Q: What does r²SCAN give for Pt5BaGe2 in Immm, No. 71?
A: The unscreened Drude plasma frequency ħω_p is 3.86 eV, the lowest principal unscreened plasma frequency is 2.94 eV, the lowest plasmon excitation energy is 13.73 eV, the −Re(ε)/Im(ε) at a wavelength of 633 nm is 0.06, the solar-weighted absorptance of an optically thick sample is 42 % and the daylight transmission at 10 nm thickness is 24 %.

Q: What does r2SCAN+rVV10 and r2SCAN give for ordered Hg0.125Cd0.875Te in F-43m, No. 216?
A: The largest longitudinal piezoelectric stress constant is 0.11 C/m², the highest longitudinal piezoelectric charge constant d is 2.7 pC/N, the largest shear component of the piezoelectric strain tensor is 4.7 pC/N, the absolute value of the hydrostatic piezoelectric charge coefficient is 0.0 pC/N, the maximum g_33 over all directions is 26.3 mV m/N and the highest thickness coupling coefficient k_t² is 0.2 %.

Task: estimate the ensemble Monte Carlo (on r2SCAN's valleys corrected by HSE06) result for CdAg2GeS4 in I-4, No. 82 (bands: hse06, direction: fastest, kelvin: 300, field: 100, length: 50).
Answer: average electron velocity over the first 50 nm at 100 kV/cm 2.48 10⁷ cm/s and longitudinal electron mobility (∥ E, Monte Carlo) 580 cm2/V·s

Task: estimate the r²SCAN result for copper gallium telluride in P-4m2, No. 115.
Answer: net magnetic moment μ 0.00 μ_B/atom